Computed values

With r²SCAN with the coupling to phonons, we obtain for La5AsS4 (I4/mmm, no. 139) a Sommerfeld coefficient γ in r2SCAN of 14.89 mJ/(mol K²).